[r2SCAN meta-GGA] SrPdZnAs2 [#119]: unit cell volume (10 atoms) = 206.2 Å³
[HSE06 hybrid DFT] K2Ag2GeS4 [#70]: unit cell volume (Z = 8) = 1854 Å³
[MS2] B2 barium monotelluride: unit cell volume (2 atoms) = 74.94 Å³
[r2SCAN meta-GGA] Gd3LuTi4O14 [R-3m]: unit cell volume (hexagonal axes) = 780.8 Å³, number of formula units Z = 3, volume per atom = 11.83 Å³